Within r²SCAN, Ba$_{6}$Sr$_{2}$Ir [Immm, orthorhombic] is found to have an E above hull of 0.0 meV per atom, an E$_{coh}$ per atom of 2.69 eV atom⁻¹, a D(E$_{F}$) of 0.84 per eV per atom, a Sommerfeld parameter γ from the bare DOS at E$_{F}$ of 17.82 mJ/(mol K²), a mass per unit volume of 3.80 g/cm^3 and an E$_{form}$ (SOC) of -0.133 eV atom⁻¹.
Within r²SCAN, Sr$_{2}$MnPt$_{2}$ [Immm, orthorhombic] is found to have an E above hull of 15 meV per atom, an E$_{coh}$ per atom of 4.38 eV atom⁻¹, a D(E$_{F}$) of 0.47 per eV per atom, a Sommerfeld parameter γ from the bare DOS at E$_{F}$ of 5.60 mJ/(mol K²), a mass per unit volume of 8.59 g/cm^3 and an E$_{form}$ (SOC) of -0.712 eV atom⁻¹.
Within r²SCAN, Sr5LaMg6 [Immm] is found to have an E above hull of 41 meV per atom, an E$_{coh}$ per atom of 1.98 eV atom⁻¹, a D(E$_{F}$) of 0.90 per eV per atom, a Sommerfeld parameter γ from the bare DOS at E$_{F}$ of 25.4 mJ/(mol K²) and a mass per unit volume of 2.78 g/cm^3.
Within r²SCAN, Ca$_{2}$Cu [C2/m, monoclinic] is found to have an E above hull of 29 meV per atom, an E$_{coh}$ per atom of 2.74 eV atom⁻¹, a D(E$_{F}$) of 0.73 per eV per atom, a Sommerfeld parameter γ from the bare DOS at E$_{F}$ of 5.19 mJ/(mol K²) and a mass per unit volume of 2.66 g/cm^3.
La$_{2}$GeSi [Cmc2$_{1}$, orthorhombic] was studied in r²SCAN, where its E above hull equals 19 meV per atom, its E$_{coh}$ per atom equals 4.97 eV atom⁻¹, its D(E$_{F}$) equals 0.66 per eV per atom, its Sommerfeld parameter γ from the bare DOS at E$_{F}$ equals 6.24 mJ/(mol K²) and its mass per unit volume equals 5.96 g/cm^3.
Within r²SCAN, Rh$_{2}$HfGe [I4/mmm, tetragonal] is found to have an E above hull of 69 meV per atom, an E$_{coh}$ per atom of 6.12 eV atom⁻¹, a D(E$_{F}$) of 0.21 per eV per atom, a Sommerfeld parameter γ from the bare DOS at E$_{F}$ of 1.96 mJ/(mol K²), a mass per unit volume of 12.39 g/cm^3 and an E$_{form}$ (SOC) of -0.841 eV atom⁻¹.
Sr$_{3}$Zn$_{2}$ [P4/mbm, tetragonal] was studied in r²SCAN, where its E above hull equals 25 meV per atom, its E$_{coh}$ per atom equals 1.80 eV atom⁻¹, its D(E$_{F}$) equals 0.92 per eV per atom, its Sommerfeld parameter γ from the bare DOS at E$_{F}$ equals 10.85 mJ/(mol K²) and its mass per unit volume equals 3.72 g/cm^3.
BiZrO$_{4}$ [Cmmm, orthorhombic] was studied in r²SCAN, where its E above hull equals 118 meV per atom, its E$_{coh}$ per atom equals 5.53 eV atom⁻¹, its D(E$_{F}$) equals 0.24 per eV per atom, its Sommerfeld parameter γ from the bare DOS at E$_{F}$ equals 3.36 mJ/(mol K²), its mass per unit volume equals 7.16 g/cm^3 and its E$_{form}$ (SOC) equals -2.218 eV atom⁻¹.
Within r²SCAN, NbRh$_{4}$Al$_{5}$ [P4/mmm, tetragonal] is found to have an E above hull of 16 meV per atom, an E$_{coh}$ per atom of 5.62 eV atom⁻¹, a D(E$_{F}$) of 0.28 per eV per atom, a Sommerfeld parameter γ from the bare DOS at E$_{F}$ of 6.6 mJ/(mol K²) and a mass per unit volume of 7.64 g/cm^3.
Within r²SCAN, Y3Ni3Zn [Cmcm] is found to have an E above hull of 5 meV per atom, an E$_{coh}$ per atom of 4.38 eV atom⁻¹, a D(E$_{F}$) of 0.59 per eV per atom, a Sommerfeld parameter γ from the bare DOS at E$_{F}$ of 9.66 mJ/(mol K²) and a mass per unit volume of 6.41 g/cm^3.
Zr$_{3}$Rh$_{4}$ [R$\bar{3}$, rhombohedral] was studied in r²SCAN, where its E above hull equals 0.0 meV per atom, its E$_{coh}$ per atom equals 6.42 eV atom⁻¹, its D(E$_{F}$) equals 0.61 per eV per atom, its Sommerfeld parameter γ from the bare DOS at E$_{F}$ equals 10.08 mJ/(mol K²) and its mass per unit volume equals 9.55 g/cm^3.
La8Sb5As [I-4] was studied in r2SCAN+rVV10, where its E above hull equals 18 meV per atom, its E$_{coh}$ per atom equals 5.00 eV atom⁻¹, its D(E$_{F}$) equals 1.11 per eV per atom, its Sommerfeld parameter γ from the bare DOS at E$_{F}$ equals 36.5 mJ/(mol K²), its mass per unit volume equals 6.75 g/cm^3 and its E$_{form}$ (SOC) equals -1.367 eV atom⁻¹.
Within r²SCAN, La2Pt6Si [C2/m] is found to have an E above hull of 43 meV per atom, an E$_{coh}$ per atom of 6.26 eV atom⁻¹, a D(E$_{F}$) of 0.38 per eV per atom, a Sommerfeld parameter γ from the bare DOS at E$_{F}$ of 7.92 mJ/(mol K²), a mass per unit volume of 14.5 g/cm^3 and an E$_{form}$ (SOC) of -1.035 eV atom⁻¹.
Sc3Si5 [P-62m] was studied in r²SCAN, where its E above hull equals 26 meV per atom, its E$_{coh}$ per atom equals 5.05 eV atom⁻¹, its D(E$_{F}$) equals 0.40 per eV per atom, its Sommerfeld parameter γ from the bare DOS at E$_{F}$ equals 7.52 mJ/(mol K²) and its mass per unit volume equals 3.42 g/cm^3.
Within r2SCAN+rVV10, C$_{16}$H$_{6}$CuN$_{8}$ [P$\bar{1}$, triclinic] is found to have an E above hull of 455 meV per atom, an E$_{coh}$ per atom of 5.46 eV atom⁻¹, a D(E$_{F}$) of 0.09 per eV per atom, a Sommerfeld parameter γ from the bare DOS at E$_{F}$ of 6.2 mJ/(mol K²) and a mass per unit volume of 1.65 g/cm^3.
Sc$_{8}$SiAs$_{3}$Te$_{4}$ [R$\bar{3}$m, rhombohedral] was studied in r²SCAN, where its E above hull equals 26 meV per atom, its E$_{coh}$ per atom equals 4.83 eV atom⁻¹, its D(E$_{F}$) equals 0.42 per eV per atom, its Sommerfeld parameter γ from the bare DOS at E$_{F}$ equals 15.7 mJ/(mol K²), its mass per unit volume equals 5.08 g/cm^3 and its E$_{form}$ (SOC) equals -1.410 eV atom⁻¹.
Within r²SCAN, Hf$_{3}$Zr$_{7}$Ga$_{3}$Sb$_{3}$ [P$\bar{6}$2m, hexagonal] is found to have an E above hull of 64 meV per atom, an E$_{coh}$ per atom of 5.36 eV atom⁻¹, a D(E$_{F}$) of 0.47 per eV per atom, a Sommerfeld parameter γ from the bare DOS at E$_{F}$ of 17.8 mJ/(mol K²), a mass per unit volume of 8.60 g/cm^3 and an E$_{form}$ (SOC) of -0.665 eV atom⁻¹.
Zr3Al5 [Cmcm] was studied in r²SCAN, where its E above hull equals 31 meV per atom, its E$_{coh}$ per atom equals 4.94 eV atom⁻¹, its D(E$_{F}$) equals 0.33 per eV per atom, its Sommerfeld parameter γ from the bare DOS at E$_{F}$ equals 6.24 mJ/(mol K²) and its mass per unit volume equals 4.63 g/cm^3.
Within r²SCAN, CaFeRhAs$_{2}$ [I$\bar{4}$m2, tetragonal] is found to have an E above hull of 69 meV per atom, an E$_{coh}$ per atom of 4.27 eV atom⁻¹, a D(E$_{F}$) of 0.69 per eV per atom, a Sommerfeld parameter γ from the bare DOS at E$_{F}$ of 8.20 mJ/(mol K²) and a mass per unit volume of 6.42 g/cm^3.
Within r²SCAN, HfZr$_{3}$Ni$_{2}$ [Fmm2, orthorhombic] is found to have an E above hull of 11 meV per atom, an E$_{coh}$ per atom of 5.76 eV atom⁻¹, a D(E$_{F}$) of 0.85 per eV per atom, a Sommerfeld parameter γ from the bare DOS at E$_{F}$ of 12.00 mJ/(mol K²), a mass per unit volume of 8.69 g/cm^3 and an E$_{form}$ (SOC) of -0.311 eV atom⁻¹.
Within r²SCAN, Ni$_{3}$GaB [P6$_{3}$/mmc, hexagonal] is found to have an E above hull of 82 meV per atom, an E$_{coh}$ per atom of 4.86 eV atom⁻¹, a D(E$_{F}$) of 0.49 per eV per atom, a Sommerfeld parameter γ from the bare DOS at E$_{F}$ of 5.80 mJ/(mol K²) and a mass per unit volume of 8.23 g/cm^3.
Sc$_{3}$Co$_{8}$In [P3m1, trigonal] was studied in r²SCAN, where its E above hull equals 3 meV per atom, its E$_{coh}$ per atom equals 4.59 eV atom⁻¹, its D(E$_{F}$) equals 0.91 per eV per atom, its Sommerfeld parameter γ from the bare DOS at E$_{F}$ equals 25.7 mJ/(mol K²) and its mass per unit volume equals 7.24 g/cm^3.
Sr$_{2}$NiRh$_{3}$Ga$_{4}$ [P$\bar{4}$m2, tetragonal] was studied in r²SCAN, where its E above hull equals 56 meV per atom, its E$_{coh}$ per atom equals 4.22 eV atom⁻¹, its D(E$_{F}$) equals 0.40 per eV per atom, its Sommerfeld parameter γ from the bare DOS at E$_{F}$ equals 9.5 mJ/(mol K²) and its mass per unit volume equals 7.32 g/cm^3.
Within r²SCAN, WNi$_{12}$In$_{3}$ [P4/mmm, tetragonal] is found to have an E above hull of 38 meV per atom, an E$_{coh}$ per atom of 4.50 eV atom⁻¹, a D(E$_{F}$) of 0.41 per eV per atom, a Sommerfeld parameter γ from the bare DOS at E$_{F}$ of 15.7 mJ/(mol K²), a mass per unit volume of 10.37 g/cm^3 and an E$_{form}$ (SOC) of -0.065 eV atom⁻¹.
Zr$_{2}$AuC [Cmcm, orthorhombic] was studied in r²SCAN, where its E above hull equals 0.0 meV per atom, its E$_{coh}$ per atom equals 6.44 eV atom⁻¹, its D(E$_{F}$) equals 0.61 per eV per atom, its Sommerfeld parameter γ from the bare DOS at E$_{F}$ equals 5.80 mJ/(mol K²), its mass per unit volume equals 9.76 g/cm^3 and its E$_{form}$ (SOC) equals -0.850 eV atom⁻¹.
NbVB$_{4}$ [P6/mmm, hexagonal] was studied in r²SCAN, where its E above hull equals 15 meV per atom, its E$_{coh}$ per atom equals 6.73 eV atom⁻¹, its D(E$_{F}$) equals 0.37 per eV per atom, its Sommerfeld parameter γ from the bare DOS at E$_{F}$ equals 5.22 mJ/(mol K²) and its mass per unit volume equals 6.09 g/cm^3.
Within r²SCAN, TiNbWZn [P4mm, tetragonal] is found to have an E above hull of 68 meV per atom, an E$_{coh}$ per atom of 5.23 eV atom⁻¹, a D(E$_{F}$) of 0.87 per eV per atom, a Sommerfeld parameter γ from the bare DOS at E$_{F}$ of 8.24 mJ/(mol K²), a mass per unit volume of 10.05 g/cm^3 and an E$_{form}$ (SOC) of -0.084 eV atom⁻¹.
HfTi$_{2}$Pd$_{4}$As$_{4}$ [Pm, monoclinic] was studied in r²SCAN, where its E above hull equals 30 meV per atom, its E$_{coh}$ per atom equals 4.74 eV atom⁻¹, its D(E$_{F}$) equals 0.14 per eV per atom, its Sommerfeld parameter γ from the bare DOS at E$_{F}$ equals 3.7 mJ/(mol K²), its mass per unit volume equals 8.83 g/cm^3 and its E$_{form}$ (SOC) equals -0.769 eV atom⁻¹.
Y$_{2}$Rh$_{6}$BC [Fm$\bar{3}$m, cubic] was studied in r²SCAN, where its E above hull equals 0.0 meV per atom, its E$_{coh}$ per atom equals 6.17 eV atom⁻¹, its D(E$_{F}$) equals 0.65 per eV per atom, its Sommerfeld parameter γ from the bare DOS at E$_{F}$ equals 15.2 mJ/(mol K²) and its mass per unit volume equals 9.41 g/cm^3.
Within r²SCAN, Cs$_{2}$YMg$_{3}$F$_{12}$ [R$\bar{3}$m, rhombohedral] is found to have an E above hull of 51 meV per atom, an E$_{coh}$ per atom of 4.72 eV atom⁻¹, a D(E$_{F}$) of 0.51 per eV per atom, a Sommerfeld parameter γ from the bare DOS at E$_{F}$ of 21.4 mJ/(mol K²) and a mass per unit volume of 3.65 g/cm^3.
Within r2SCAN+rVV10, Ba2Rh [C2/m] is found to have an E above hull of 19 meV per atom, an E$_{coh}$ per atom of 3.60 eV atom⁻¹, a D(E$_{F}$) of 0.66 per eV per atom, a Sommerfeld parameter γ from the bare DOS at E$_{F}$ of 4.68 mJ/(mol K²) and a mass per unit volume of 5.43 g/cm^3.
Within r²SCAN, CaPd$_{3}$P [Aea2, orthorhombic] is found to have an E above hull of 0.0 meV per atom, an E$_{coh}$ per atom of 4.41 eV atom⁻¹, a D(E$_{F}$) of 0.29 per eV per atom, a Sommerfeld parameter γ from the bare DOS at E$_{F}$ of 3.40 mJ/(mol K²) and a mass per unit volume of 7.27 g/cm^3.